{"formula": "MnNaH₃", "sg": "Pm3̄m", "xc": "r2SCAN", "remark": "not the ground state", "cell volume [Å³]": 52.43, "number of formula units Z": 1, "volume per atom [Å³]": 10.49}